SevenNet-0 (machine-learned potential) run on CuNi2Si [Fm-3m] finished: unit cell volume = 176.9 Å³, number of formula units Z = 4